crystal; space group; functional; remark; result
BaAu₂BiSb; P4/nmm, no. 129; r²SCAN+rVV10; -; "unscreened plasma energy of free electrons 4.24 eV; least unscreened plasma energy over polarisations 2.42 eV; lowest plasmon 11.03 eV; sunlight absorbed by an opaque piece 47 %; daylight through a 10 nm film 26 %; width of hyperbolic range 0.00 eV"
Sb₂OSeS; C2/m, no. 12; r²SCAN+SOC; The undoped crystal's own electrons and holes change the coefficient by 10 μV/K or more up to 10¹⁸ per cm³ at 900 K, and the second set's often at heavier doping and lower temperature too. Those values hang on the gap, and on giving electrons and holes the same relaxation time. r2SCAN usually makes a gap too narrow. HSE06 gives these bands a gap of 1.57 eV; "undoped Seebeck coefficient (best conducting, 600 K) -831 μV/K; undoped Seebeck coefficient (best conducting, 900 K) -636 μV/K; undoped Seebeck coefficient (second, 600 K) 121 μV/K; undoped Seebeck coefficient (second, 900 K) 82 μV/K; undoped Seebeck coefficient (third, 600 K) 823 μV/K; undoped Seebeck coefficient (third, 900 K) 698 μV/K"
La₂Rh₂Ga; Cmce, no. 64; r²SCAN; -; "field gradient Vzz (Ga) 8.69 ×10²¹ V/m²; field gradient's asymmetry (Ga) 0.72; quadrupole coupling size (Ga) 35.9 MHz; highest NQR line (Ga) 19.5 MHz"
CaPdAgAu; I4̄m2, no. 119; r²SCAN; -; "interband ε2 (0.5 eV) 8.5; interband ε2 (0.75 eV) 17; interband ε2 (1 eV) 29; interband ε2 (1.25 eV) 33; interband ε2 (1.5 eV) 18; interband ε2 (2 eV) 10"